Simulation summary

| Compound | Space group | Functional | Remark | Result |
|---|---|---|---|---|
| half-Heusler HfNiSn | F-43m | DFT-r2SCAN | - | volume of the conventional unit cell 224.4 Å³; number of atoms in the cell 12 |
| ScInO3 | R3c | RPBE | - | volume of the conventional unit cell (hexagonal axes) 390.5 Å³; number of formula units Z 6 |
| Ni2Au3CuSn6 | P-31m | DFT-r2SCAN | - | volume of the conventional unit cell (Z = 1) 238.0 Å³; volume per atom 19.84 Å³ |
| MnHgSSe | R3m | PW91 | not the ground state | volume of the conventional unit cell (hexagonal axes) 309.0 Å³; number of formula units Z 3 |
| Ni6PtO8 | Fm-3m | r2SCAN+U+rVV10 | - | volume of the conventional unit cell 590.4 Å³; number of atoms in the cell 60 |
| InAl4Sb3As2 | I-4m2 | PET-OMAD-S (machine-learned potential) | - | volume of the conventional unit cell 552.5 Å³; number of formula units Z 2 |
| AuGaSn | F-43m | rev-vdW-DF2 | - | volume of the conventional unit cell (12 atoms) 271.4 Å³; volume per atom 22.62 Å³ |
| Sr2CrMn2P3 | P3m1 | DFT-r2SCAN | - | volume of the conventional unit cell 177.4 Å³; number of formula units Z 1; volume per atom 22.18 Å³ |
| Sn3CuO4 | P4mm | vdW-DF-cx | - | volume of the conventional unit cell (8 atoms) 129.5 Å³; volume per atom 16.19 Å³ |
| ordered K1.5Li0.5O | Pn-3m | MACE-MPA-0 (machine-learned potential) | - | volume of the conventional unit cell 243.0 Å³; number of atoms in the cell 12; volume per atom 20.25 Å³ |
| Ca2GeAs2 | Cmc21 | PET-OMat-S (machine-learned potential) | - | volume of the conventional unit cell 496.1 Å³; number of atoms in the cell 20 |
| PdAuAgIn | I-4m2 | PET-OMat-S (machine-learned potential) | - | volume of the conventional unit cell 143.2 Å³; number of atoms in the cell 8; volume per atom 17.90 Å³ |
| BiCu2F6 | C2/m | DFT-r2SCAN | - | volume of the conventional unit cell 256.1 Å³; number of formula units Z 2; volume per atom 14.23 Å³ |
| ordered Sn0.5Ge0.5 | Pmma | PBE+D3(BJ) | - | volume of the conventional unit cell 117.6 Å³; number of atoms in the cell 4 |
| YSc2N3 | I4/mmm | DFT (LDA) | - | volume of the conventional unit cell (12 atoms) 144.4 Å³ |
| Ti2WO7 | P21/m | r2SCAN+rVV10 | - | volume of the conventional unit cell (Z = 4) 487.2 Å³; volume per atom 12.18 Å³ |